* SrAg$_{2}$PuCl$_{8}$ (P$\bar{1}$): r2SCAN+U energy above the hull (EAH) 43 meV atom⁻¹, volumetric mass density 4.02 g/cm^3
* C$_{9}$H$_{8}$N$_{12}$O$_{8}$ (P$\bar{1}$): r2SCAN+rVV10 energy above the hull (EAH) 575 meV atom⁻¹, crystal binding energy relative to isolated atoms 4.60 eV/atom, volumetric mass density 1.83 g/cm^3
* CsH2I (Pmmn): r2SCAN+rVV10 energy above the hull (EAH) 28 meV atom⁻¹, crystal binding energy relative to isolated atoms 2.60 eV/atom, volumetric mass density 3.61 g/cm^3, DFT+SOC formation energy -0.868 eV/atom
* YTeBr (Pmmn): r2SCAN+rVV10 energy above the hull (EAH) 17 meV atom⁻¹, crystal binding energy relative to isolated atoms 4.64 eV/atom, volumetric mass density 4.74 g/cm^3, DFT+SOC formation energy -1.859 eV/atom
* TcI$_{2}$Cl$_{2}$ (Immm): r2SCAN+rVV10 energy above the hull (EAH) 11 meV atom⁻¹, crystal binding energy relative to isolated atoms 3.05 eV/atom, volumetric mass density 5.01 g/cm^3, DFT+SOC formation energy -0.614 eV/atom
* C7H8O9PbS (P-1): r2SCAN+rVV10 energy above the hull (EAH) 122 meV atom⁻¹, crystal binding energy relative to isolated atoms 4.85 eV/atom, volumetric mass density 3.10 g/cm^3, DFT+SOC formation energy -0.815 eV/atom
* MgMnSe$_{2}$ (P$\bar{4}$m2): r2SCAN+rVV10 energy above the hull (EAH) 29 meV atom⁻¹, crystal binding energy relative to isolated atoms 3.84 eV/atom, volumetric mass density 3.89 g/cm^3
* Ga3AlCl6 (Cmc21): r2SCAN+rVV10 energy above the hull (EAH) 117 meV atom⁻¹, crystal binding energy relative to isolated atoms 3.26 eV/atom, volumetric mass density 2.66 g/cm^3
* SrIn$_{2}$As$_{2}$ (P2$_{1}$/m): r2SCAN+rVV10 energy above the hull (EAH) 41 meV atom⁻¹, crystal binding energy relative to isolated atoms 3.43 eV/atom, volumetric mass density 5.61 g/cm^3
* Tl2MnBr2Cl2 (C2/m): r2SCAN+U+rVV10 energy above the hull (EAH) 48 meV atom⁻¹, volumetric mass density 5.63 g/cm^3, DFT+SOC formation energy -1.154 eV/atom
* AgInGeTe$_{4}$ (I$\bar{4}$): r2SCAN+rVV10 energy above the hull (EAH) 0.0 meV atom⁻¹, crystal binding energy relative to isolated atoms 3.06 eV/atom, volumetric mass density 5.96 g/cm^3, DFT+SOC formation energy -0.215 eV/atom
* Ti$_{2}$Pd$_{2}$InBi (I$\bar{4}$2d): r²SCAN energy above the hull (EAH) 31 meV atom⁻¹, crystal binding energy relative to isolated atoms 4.17 eV/atom, volumetric mass density 8.63 g/cm^3, DFT+SOC formation energy -0.439 eV/atom